When CsFeGeO4 in C2 is calculated with r²SCAN, the net moment per formula unit is 0.00 μB.